Simulation summary

With DFT (r2SCAN), we obtain for Ta3Al3C (Fd-3m) a calculated energy gap of 0.00 eV. With r2SCAN+rVV10 with HSE06 band edges, we obtain for Sb at the Sn position (SbSn) in Sn2InBi3Se8 (#12) a (1+/0) defect level above the top of the valence band of 0.65 eV and a donor ionization energy (1+/0) of 0.00 eV. Calculations on In4PtRhSc2 (#38) with DFT (r2SCAN) yield a bare Drude plasma energy of 4.00 eV, a smallest principal value of unscreened ħω_p of 3.81 eV, a lowest bulk plasmon energy of 12.52 eV, a −Re(ε)/Im(ε) at a wavelength of 633 nm of 0.02, an opaque-surface solar absorptance α_sol of 43 % and a luminous transmittance T_lum for a 10 nm thin film of 24 %. Calculations on LiTeF5 (#9) with r2SCAN with spin–orbit coupling yield a spin-splitting energy ΔE (VB) of 0.00 meV, a spin-splitting energy ΔE (CB) of 26 meV and a CB spin-splitting coefficient α of 0.24 eV Å. Calculations on NiCu2SiO4 (#10) with hybrid DFT (HSE06) yield a lowest q = 0 optical phonon frequency ν_opt (minus sign if imaginary) of 108.1 cm⁻¹. With rigid-ion Morse (force field), we obtain for MgO (Fm-3m) (+0.8% uniaxial strain along [110]) an E(ε) − E(0) of 0.477 meV per atom and a uniaxial stress (+ tensile, − compressive) of 1.994 GPa. Calculations on V7O13 (P-1) with hybrid DFT (HSE06) yield a calculated energy gap of 0.25 eV. Calculations on Pd3Au2B (Immm) with DFT (r2SCAN) (remark: metallic, and in good metals electrons carry most of the heat) yield a Pugh's ratio B/G of 5.50, a vl of 3.82 km s⁻¹, a shear wave velocity of 1.46 km s⁻¹, a vm of 1.66 km s⁻¹, a Debye characteristic temperature of 201 K and an amorphous limit of the lattice thermal conductivity of 0.62 W/m·K. With HSE06+D3, we obtain for C6H6Br2N2O (#2) (on the lattice of C6H6I2N2O) a ⟨dNN⟩ of 1.267 Å and a d_avg (Br site to first-shell neighbours) of 2.330 Å. With r2SCAN with HSE06 band edges, we obtain for S at the As position (SAs) in ZnAs2 (#96) (site 8b at 0.0 0.98 0.87, in the growth that favours it most) a formation energy with the Fermi level at midgap of 1.61 eV. With DFT (r2SCAN), we obtain for Ga3SmK3B12S12I (#182) (at 300 K) a κph ∥ a of 0.36 W/m·K, a lattice thermal conductivity along the b axis of 0.36 W/m·K and a c-axis phonon thermal conductivity kph of 0.67 W/m·K. With DFT-PBEsol, we obtain for Ni substituting for Cu (site 1 of 2) in Cu3Si (Pmmn) (1 in 24) a substitutional energy of -0.57 eV. With DFT (r2SCAN), we obtain for Mn2Th2Ge2C (#12) a principal component of the electric field gradient at the carbon site of -1.24 ×10²¹ V/m² and an EFG asymmetry parameter η at the C site of 0.32. With DFT (r2SCAN), we obtain for RhCaAs2 (#139) a spectral width of the hyperbolic regime of 0.22 eV and a mean imaginary part of the interband dielectric function from 800 to 2500 nm of 34. With r2SCAN+U, we obtain for RbBe2VF8 (R-3) a Curie temperature (Tc) of 0.22 K, a mean-field critical temperature of 0.45 K, a Weiss temperature of 0.45 K and an energy width of the spin-wave spectrum of 0.18 meV. Calculations on Dy5Tc2O12 (C2/m) with r2SCAN shifted to the HSE06 gap yield a refractive index at 589 nm in a direction 5° from the b axis of 1.88, a n(589 nm) at 23° from c of 2.10 and a principal refractive index at 589 nm (40° from a) of 2.25. With r2SCAN with HSE06 band edges, we obtain for Mo at the As position (MoAs) in TiAs2O7 (#15) (remark: further charges may be stable) a (2-/3-) defect level above the top of the valence band of 4.13 eV. Calculations on ScCoPt2 (P4/mmm) with DFT (r2SCAN) yield a bare Drude plasma energy of 4.38 eV, a lowest bulk plasmon energy of 12.41 eV, an opaque-surface solar absorptance α_sol of 44 %, a luminous transmittance T_lum for a 10 nm thin film of 14 % and a mean imaginary part of the interband dielectric function from 800 to 2500 nm of 23. Calculations on HfGeAs (#129) with DFT-PBEsol (remark: without LO-TO splitting) yield a highest Γ-point phonon frequency of 231 cm⁻¹. With DFT (r2SCAN), we obtain for ZrK2F6 (#63) a b-axis hole mass mh,b of 9.8 m_0 and an effective hole mass parallel to a of 12 m_0. With DFT (r2SCAN), we obtain for Sn4RhMg (#140) a shear modulus G of 24.1 GPa, a tensile modulus of 64.9 GPa, a Poisson's ratio σ of 0.34, a mass density of 7.46 g/cm^3, a modulus of hydrostatic compression of 69.5 GPa and a universal anisotropy of 2.6. Calculations on a self-trapped hole in K7BaY2B15O30 (R32) with DFT (r2SCAN) yield a self-trapping energy of 1.22 eV, an energy level above the valence band maximum of 2.80 eV, a lattice distortion energy of 1.58 eV and an activation energy for hopping of 0.60 eV. With r2SCAN+rVV10, we obtain for Na4PbGe2Se6 (C2) an E_hull of 0.0 meV per atom, a cohesive energy (E_coh) of 3.38 eV per atom, a mass density of 4.63 g/cm^3 and a formation energy with SOC of -0.907 eV per atom. Calculations on YbCd(OH)2Br2 (P3m1) with hybrid DFT (HSE06) yield a calculated min. direct gap of 0.50 eV.